We ran PBEsol+DMFT on Hf$_2$ZrRh intermetallic (P4/mmm) (-1.6% strain applied along the [110] axis) and found that its Sommerfeld constant is 8.796 mJ/(mol K²). When Fe$_2$Ru$_9$Cu intermetallic (P4/mmm) is calculated with PBEsol+DMFT, the Sommerfeld constant is 46.96 mJ/(mol K²). We ran PBEsol+DMFT on Co$_2$Sb$_3$ (cobalt antimonide) (R-3c) and found that its Sommerfeld constant is 13.165 mJ/(mol K²). When Sr$_2$RhPt$_3$Si$_4$ (strontium rhodium platinum silicide) (P-4m2) is calculated with PBEsol+DMFT, the Sommerfeld constant is 14.35 mJ/(mol K²). When Ir$_2$NiPt$_2$ intermetallic (R-3m) is calculated with PBEsol+DMFT, the Sommerfeld constant is 17.790 mJ/(mol K²). We ran PBEsol+DMFT on Fe$_5$BGe$_2$ (I4/mcm) and found that its Sommerfeld constant is 88.80 mJ/(mol K²). We ran PBEsol+DMFT on TaPd (P4/mmm) and found that its Sommerfeld constant is 3.524 mJ/(mol K²). We ran PBEsol+DMFT on TiNb$_2$AlC$_3$ (titanium niobium aluminum carbide) (R3m) and found that its Sommerfeld constant is 16.016 mJ/(mol K²). We ran PBEsol+DMFT on ReCo$_3$ intermetallic (P6$_3$/mmc) and found that its Sommerfeld constant is 15.684 mJ/(mol K²). When the (100) facet of V$_2$Ni$_3$ intermetallic (Cmcm) (film thickness 12.6 Å) is calculated with PBEsol+DMFT, the Sommerfeld constant is 51.05 mJ/(mol K²). We ran PBEsol+DMFT on Hf$_3$NbNi$_2$ intermetallic (Fmm2) and found that its Sommerfeld constant is 14.478 mJ/(mol K²). We ran PBEsol+DMFT on ScIrCoGa intermetallic (F-43m) and found that its Sommerfeld constant is 2.168 mJ/(mol K²). When CoNi$_3$Pt$_4$ intermetallic (I4/mmm) is calculated with PBEsol+DMFT, the Sommerfeld constant is 73.136 mJ/(mol K²). When BaSrNiSbO$_6$ (F-43m) (under biaxial strain of +2% in the (001) plane, other dimensions fixed) is calculated with PBEsol+DMFT, the Sommerfeld constant is 12.50 mJ/(mol K²). We ran PBEsol+DMFT on HfFe4Zr (F-43m) and found that its Sommerfeld constant is 53.532 mJ/(mol K²). When Mo6AgSe8 (R-3) is calculated with PBEsol+DMFT, the Sommerfeld constant is 33.10 mJ/(mol K²). When BaCoAuP (barium cobalt gold phosphide) (P4/nmm) is calculated with PBEsol+DMFT, the Sommerfeld constant is 12.180 mJ/(mol K²). We ran PBEsol+DMFT on ZrFeH (zirconium iron hydride) (Pmma) and found that its Sommerfeld constant is 12.555 mJ/(mol K²). We ran PBEsol+DMFT on the (110) facet of C49-titanium disilicide (TiSi2) (film thickness 6.8 Å) and found that its Sommerfeld constant is 4.524 mJ/(mol K²). When Rh3Ni7 (C2/m) is calculated with PBEsol+DMFT, the Sommerfeld constant is 85.90 mJ/(mol K²). We ran PBEsol+DMFT on Nb3Co3Pt2 (Pmm2) and found that its Sommerfeld constant is 74.936 mJ/(mol K²). When Rh$_2$CoPtAl$_4$ intermetallic (R-3m) (under biaxial strain of +2% in the (0001) plane, other dimensions fixed) is calculated with PBEsol+DMFT, the Sommerfeld constant is 33.064 mJ/(mol K²). We ran PBEsol+DMFT on MgTi2Sn (P4/mmm) and found that its Sommerfeld constant is 14.380 mJ/(mol K²). We ran PBEsol+DMFT on HfPdSb (P-62m) and found that its Sommerfeld constant is 6.537 mJ/(mol K²). We ran PBEsol+DMFT on D022 vanadium trialuminide (VAl3) (under biaxial strain of +2% in the (110) plane, other dimensions fixed) and found that its Sommerfeld constant is 3.328 mJ/(mol K²). When IrNiSi$_4$ (iridium nickel silicide) (R-3m) is calculated with PBEsol+DMFT, the Sommerfeld constant is 3.216 mJ/(mol K²). We ran PBEsol+DMFT on FeRuCo4Ga8 (P4/mmm) and found that its Sommerfeld constant is 39.13 mJ/(mol K²). When the (11-20) facet of NiSiP$_2$ (P3m1) (film thickness 5.2 Å) is calculated with PBEsol+DMFT, the Sommerfeld constant is 4.244 mJ/(mol K²). We ran PBEsol+DMFT on Ta3Pd (Cmmm) and found that its Sommerfeld constant is 9.160 mJ/(mol K²). We ran PBEsol+DMFT on CoPt intermetallic (Pmma) (remark: not the ground state) and found that its Sommerfeld constant is 48.56 mJ/(mol K²). When the (101) facet of BaMn$_2$C$_2$ (barium manganese carbide) (I4/mmm) (film thickness 10.2 Å) is calculated with PBEsol+DMFT, the Sommerfeld constant is 31.260 mJ/(mol K²). When MgCu2WN4 (I-42m) (-1.5% uniaxial strain along [100]) is calculated with PBEsol+DMFT, the Sommerfeld constant is 9.696 mJ/(mol K²).